Mg2TiO2(BO3) [No. 55]
functional: r²SCAN+U
conventional cell volume: 351.0 Å³
number of formula units Z: 4

Y2CuHfO6 [No. 60]
functional: r²SCAN
conventional cell volume: 490.0 Å³
number of atoms in the cell: 40

Sr3ZnGa3Si2 [No. 189]
functional: r²SCAN
conventional cell volume (9 atoms): 209.5 Å³
volume per atom: 23.28 Å³

ordered HfS0.2Se1.8 [No. 8]
functional: r²SCAN+D3(BJ)
conventional cell volume: 745.2 Å³
number of atoms in the cell: 30

As2Te2Se [R-3m]
functional: rev-vdW-DF2
conventional cell volume (hexagonal axes): 400.1 Å³
number of formula units Z: 3

SiB4O8 [I-4]
functional: r²SCAN
conventional cell volume (Z = 2): 349.7 Å³
volume per atom: 13.45 Å³

NaPbH [No. 11]
functional: r²SCAN
conventional cell volume (6 atoms): 136.7 Å³

RbLaO2 [R-3m]
functional: r²SCAN
conventional cell volume (hexagonal axes, 12 atoms): 237.2 Å³

Ba4HfZrTi2O12 [Amm2]
functional: GGA-PBE
conventional cell volume (40 atoms): 567.9 Å³

Ca4InPb3 [No. 229]
functional: r²SCAN
conventional cell volume (Z = 2): 474.9 Å³

LaRuRhP2 [No. 119]
functional: r²SCAN-L
conventional cell volume: 180.1 Å³
number of atoms in the cell: 10
volume per atom: 18.01 Å³

As3Se2 [R-3m]
functional: r²SCAN+D4
conventional cell volume (hexagonal axes): 340.2 Å³
number of atoms in the cell: 15

MgBeSnPbP4 [No. 40]
functional: SG4
conventional cell volume (Z = 4): 716.3 Å³
volume per atom: 22.39 Å³

CuNi7 [No. 225]
functional: EAM (force field)
conventional cell volume (32 atoms): 352.3 Å³

gallium monotelluride [No. 160]
functional: HSE06+D3
conventional cell volume (hexagonal axes, Z = 6): 344.0 Å³

KLaSn2O6 [P4/mmm]
functional: SevenNet-0 (machine-learned potential)
conventional cell volume: 138.5 Å³
number of formula units Z: 1

AlGa2Ge [No. 123]
functional: PBEsol+D3(BJ)
conventional cell volume (4 atoms): 67.05 Å³

Hf2Ni4ZnGa [P-3m1]
functional: PET-OMat-S (machine-learned potential)
conventional cell volume (8 atoms): 115.0 Å³

V2AgS4 [Imm2]
functional: GGA-PBEsol
conventional cell volume (Z = 2): 258.6 Å³
volume per atom: 18.47 Å³

Sn2Si5C6Ge [R3m]
functional: GFN1-xTB (tight binding)
conventional cell volume (hexagonal axes): 547.3 Å³
number of formula units Z: 3

C10H10O4S2 [No. 2]
functional: HSE06+D3
conventional cell volume: 260.7 Å³
number of formula units Z: 1
volume per atom: 10.03 Å³

La6TaO12 [No. 148]
functional: GGA-PBEsol
conventional cell volume (hexagonal axes): 893.7 Å³
number of atoms in the cell: 57

Rb2PuCl5 [No. 62]
functional: r²SCAN+rVV10
conventional cell volume: 926.7 Å³
number of atoms in the cell: 32
volume per atom: 28.96 Å³

NiBeP [Pnma]
functional: GGA-PBE
conventional cell volume: 138.8 Å³
number of formula units Z: 4
volume per atom: 11.57 Å³